r²SCAN+rVV10 gives orthorhombic TaO₂I (Cmcm) (absolute temperature 300 K) a heat-carrier mean free path (median) of 39 nm, a median vg (heat carriers) of 3.0 km s⁻¹ and a median relaxation time τ of the heat carriers of 9.7 ps.